Q: What does r2SCANh give for orthorhombic Ba8Sr8ZrTi15O48 (space group Imm2)?
A: The magnetic moment is 0.00 μB/formula unit.

Q: What does WC give for trigonal diiron nitride (space group P-3m1) (remark: other calculations of this phase find no net moment)?
A: The magnetic moment is 3.27 μB/formula unit.